Simulation summary

At the r²SCAN level, Ge substituting for Si (site 1 of 2) in Nb2IrPdSi2 [Pmc21] (1 in 8) shows a ΔE_sub of 0.82 eV.
At the MACE-MPA-0 (machine-learned potential) level, the point defect Al_Zn in tetragonal ZnNiPd₂ [P4/mmm, no. 123] (1 in 8) shows a ΔE_sub of -1.17 eV.
According to r²SCAN, N substituting for O in CuRh2O4 [Fd-3m] (1 in 16) (remark: doubtful: the cells may differ in a second way, such as a distortion that only some of them made, so their differences needn't come from the stated change) has a ΔE_sub of 2.34 eV.
According to SevenNet-0 (machine-learned potential), the point defect Ga_Si (9-fold site) in orthorhombic Nb₅Si₃ [Fmmm, no. 69] (1 in 12) has a ΔE_sub of 0.99 eV.
According to TM, the point defect Ge_As (site 1 of 2) in tetragonal Ca₈As₅P [I4̄, no. 82] (1 in 10) (remark: doubtful: it includes the strain energy of another functional's geometry) has a ΔE_sub of 1.50 eV.
According to MACE-MPA-0 (machine-learned potential), the point defect Ga_Ni in face-centered cubic Ni (1 in 27) has a ΔE_sub of -0.96 eV.
At the HSE06 level, As substituting for S in Zn4S2SeTe [P-4m2] (1 in 8) (remark: doubtful: it includes the strain energy of another functional's geometry) shows a ΔE_sub of 2.37 eV.
According to LDA, the point defect Mo_Si in monoclinic Cu₂SiS₃ [Cc, no. 9] (1 in 6) (remark: doubtful: it includes the strain energy of another functional's geometry) has a ΔE_sub of 1.45 eV.
At the r²SCAN level, the point defect In_Al in tetragonal AlRh₉V₂ [P4/mmm, no. 123] (1 in 4) shows a ΔE_sub of 1.22 eV.
At the PET-MAD-S 1.6 (machine-learned potential) level, the point defect Al_Mg in tetragonal Rh₂Mg₂Sr [I4/mmm, no. 139] (1 in 10) shows a ΔE_sub of -1.22 eV.
According to PBEsol, Cd substituting for Bi in Ca4Bi2Sb [I-42d] (1 in 8) has a ΔE_sub of 0.65 eV.
At the PBEsol level, the point defect Ge_Ga (site 4 of 5) in trigonal Al₃Ga₅N₅P₃ [P3m1, no. 156] (1 in 15) shows a ΔE_sub of 1.26 eV.
At the PBEsol level, the point defect Pd_Pt (site 1 of 2) in rhombohedral Cu₃Pt₄ [R3, no. 146] (1 in 16) shows a ΔE_sub of 0.04 eV.
According to r2SCAN+rVV10, the point defect P_N in rhombohedral PtFe₃N [R3̄m, no. 166] (1 in 7) has a ΔE_sub of 2.30 eV.
According to PBEsol, the point defect Ru_Au in A15 AuTa₃ (1 in 8) has a ΔE_sub of -0.97 eV.
At the PBEsol level, the point defect Pb_Sr (6-fold site) in monoclinic MoSr₂O₅ [C2/m, no. 12] (1 in 8) shows a ΔE_sub of 3.48 eV.